Calculated properties

Within a photodiode's simulation (drift-diffusion, with HSE06's gap and AMSET on r²SCAN's bands), Sr(OH)2 [Pnma] (remark: for evenly absorbed light, since the calculation absorbs none) is found to have a photodiode bandwidth of 0.26 GHz and a saturation current density of 59.6 A/cm².
Within r²SCAN+U, MnZrB₂O₆ [R3̄] is found to have a rms displacement at 298 K (O, c) of 0.092 Å and a rms displacement at 298 K (O, perpendicular to c) of 0.074 Å.
Within HSE06, an In_Cd center in ordered Hg₀.₂₅Cd₀.₇₅Te [P4̄3m] is found to have a transition level above valence band (+1/0) of 1.12 eV and a transition level below conduction band (+1/0) of 0.00 eV.
A Si_Ga center in ordered Ga₁.₅Al₀.₅O₃ [P1̄] (2i site, fractional coordinates 0.11, 0.18, 0.7, growth regime where this defect forms most readily) was studied in r²SCAN with HSE06 band edges, where its formation energy with Fermi level at valence band top (charge +1) equals -3.14 eV and its formation energy with Fermi level at valence band top (charge 0) equals 1.45 eV.
a-(BaO)₀.₄₅(B₂O₃)₀.₁₈₃(SiO₂)₀.₃₆₇ was studied in r²SCAN+rVV10 (remark: a learned potential made the glass), where its harmonic heat capacity (100 K) equals 0.228 J/(g K), its harmonic heat capacity (150 K) equals 0.306 J/(g K), its harmonic heat capacity (200 K) equals 0.368 J/(g K), its harmonic heat capacity (250 K) equals 0.418 J/(g K), its harmonic heat capacity (300 K) equals 0.460 J/(g K) and its harmonic heat capacity (400 K) equals 0.525 J/(g K).
Within r²SCAN+U+rVV10, CrGe₂F₆ [C2/c] is found to have a distance to the next valence band of its spin of 0.00 eV.
Within r2SCAN, Ti4TaCo5 [P4/mmm] is found to have a volume of 13.6 Å³/atom.
Within PBEsol, ordered SrS₀.₅Se₀.₅ [R3̄m] is found to have a calculated band gap of 2.09 eV.
C₅H₅CuIN₃O₂ [P2₁/c] was studied in r²SCAN+rVV10, where its mean Bader charge (Cu) equals 0.44 e, its mean Bader charge (C) equals 0.41 e, its mean Bader charge (O) equals -0.53 e, its mean Bader charge (N) equals -0.77 e, its mean Bader charge (H) equals 0.27 e and its mean Bader charge (I) equals -0.43 e.
intermetallic MnFe [Cmmm] ((010)-plane biaxial strain: -2.4%) was studied in r2SCAN (remark: doubtful: it relaxed to a cell whose proportions differ from the given one's by over 8%), where its density of states within about 0.2 eV of the Fermi level equals 0.858 states/eV per atom, its spin polarisation near the Fermi level equals -61.01 %, its largest spin moment on one atom equals 3.564 μB, its energy relative to the unstrained cell equals 44.59 meV/atom and its mean in-plane stress, positive in tension equals -8.766 GPa.
Within r2SCAN, the Si₃Ge–a-Ho₀.₇Mg₀.₃O₁.₃₅ interface (remark: a learned potential made the glass; this method failed its lab check) is found to have an insulator density of 7.188 g/cm³ and an insulator's optical permittivity of 3.555.
intermetallic Tb₄RhIn [F4̄3m] was studied in r2SCAN, where its states at the Fermi level per eV per atom of its element (Tb 5d) equals 0.61, its states at the Fermi level per eV per atom of its element (Rh 4d) equals 0.16, its states at the Fermi level per eV per atom of its element (In 5s) equals 0.011 and its states at the Fermi level per eV per atom of its element (In 5p) equals 0.34.
Within r²SCAN+rVV10, C₇H₇I₂N [Pbcn] is found to have a calculated band gap of 3.00 eV.
Within rMS-RPBEl, the (1 0 0) face of sodium lithium telluride (NaLiTe) [P4/nmm] (13.4 Å slab) is found to have a surface electron affinity of 1.97 eV.
trigonal barium disilicide (applied [0001]–[11̄00] shear of +1.8%) was studied in HSE06, where its lowest optical phonon at the zone centre (negative if imaginary) equals 132.6 cm⁻¹.
Within r²SCAN with HSE06 band edges, F on O's site in Al4SnO7 [Pmn21] (site 4b at 0.15 0.2 0.66, in the growth that favours it most) is found to have a formation energy with Fermi level at valence band top (charge +1) of -1.68 eV, a formation energy with Fermi level at valence band top (charge 0) of 2.00 eV and a formation energy with Fermi level at valence band top (charge -1) of 6.28 eV.
yttrium gallium carbide (Y₃GaC) [Pm3̄m] was studied in r2SCAN, where its elastic constant (C11) equals 193 GPa, its elastic constant (C12) equals 29.4 GPa and its elastic constant (C44) equals 64.9 GPa.
Within r²SCAN+SOC, cobalt platinum germanide (CoPt₆Ge) [Fmmm] is found to have a magnetic anisotropy constant of 0.49 MJ/m³ and a magnetic anisotropy energy of 0.36 meV per magnetic atom.
Within r2SCAN, Ba2Zn4Bi3P [C222] (-1.5% biaxial strain in the (001) plane) (remark: without LO-TO splitting) is found to have a highest zone-center phonon frequency of 211 cm-1.
Within r2SCAN, intermetallic ErPtIn [P6̄2m] is found to have a colour CIELAB (L*) of 75, a colour CIELAB (a*) of -1, a colour CIELAB (b*) of -2 and a colour CIELAB (C*) of 2.
Within GW (G₀W₀@PBE), In2GaAlO6 [Cm] is found to have a calculated band gap of 3.28 eV.
Within r2SCAN, non-crystalline Al0.59Si0.23Y0.18O1.62 (remark: a learned potential made the glass) is found to have a formation energy of -3.199 eV/atom.
Within r2SCAN, intermetallic MgAg₅Al₂ [I4/mmm] is found to have a unscreened plasma energy of free electrons of 7.68 eV, a least unscreened plasma energy over polarisations of 7.52 eV, a plasmonic quality −ε1/ε2 at 633 nm of 0.38, a sunlight absorbed by an opaque piece of 27 %, a daylight through a 10 nm film of 22 % and a width of hyperbolic range of 0.00 eV.
Within r2SCAN, the dilute limit of Cu doping in Ti₈CN₇ [Fm3̄m] is found to have a heat of solution of Cu of 2.35 eV, a heat of solution of Cu at saturation of 2.35 eV, a change of volume by one atom of Cu of 0.5 Å³ and an excess of the heat at saturation over that from the element of 0.00 eV.
Within r2SCAN, Ti₃MgLa₂Sr₂O₁₂ [P1] is found to have a bulk modulus of 158 GPa.
Within r2SCAN, intermetallic Ca₂PdIn₈ [P4/mmm] is found to have a colour CIELAB (L*) of 90, a colour CIELAB (a*) of 0.00, a colour CIELAB (b*) of 1 and a colour CIELAB (C*) of 1.
Ti₂Ac₂O₅S₂ [I4/mmm] was studied in r²SCAN shifted to the HSE06 gap, where its refractive index at long wavelengths equals 2.35, its electronic permittivity equals 5.54, its refractive index at 589 nm equals 2.50, its birefringence at long wavelengths equals 0.009, its birefringence at 589 nm equals 0.011 and its onset of direct absorption at 1 per μm equals 2.66 eV.
Within r2SCAN, intermetallic LaY₅Al₆ [Immm] is found to have an interband ε2 (3 eV) of 14 and an interband ε2 (5 eV) of 3.6.
Within r2SCAN, potassium copper protactinium sulfide (KCuPaS₃) [Cmcm] is found to have a field gradient Vzz (K) of -0.52 ×10²¹ V/m², a field gradient's asymmetry (K) of 0.20, a quadrupole coupling size (K) of 0.759 MHz, a highest NQR line (K) of 0.382 MHz, a field gradient Vzz (Cu) of -0.79 ×10²¹ V/m² and a field gradient's asymmetry (Cu) of 0.40.
Within HSE06, Ta2Nb2CN [P3m1] (+1% biaxial strain in the (0001) plane) is found to have a density of states within about 0.2 eV of the Fermi level of 0.316 states/eV per atom, an energy relative to the unstrained cell of 4.410 meV/atom and a mean in-plane stress, positive in tension of 4.893 GPa.
intermetallic Hf₅Co₂Au [I4/mcm] was studied in r2SCAN, where its states at Fermi level with spin-orbit coupling equals 0.83 per eV per atom.
Within r2SCAN, MgNi2In2 [P-3m1] is found to have a permittivity at 633 nm (ε1) of 3.0 and a permittivity at 633 nm (ε2) of 9.5.